DFT (r2SCAN) predicts that Y3Co2Si7 [#65] has an average Bader volume of Y of 14.3 Å^3, an average Bader volume of Co of 14.9 Å^3 and an average Bader volume of Si of 17.8 Å^3.